DFT results

1. Cd5HgSe3Te3 in P3m1: PBEsol (remark: doubtful) lattice thermal conductivity across the c axis at 300 K 2.007 W/(m K)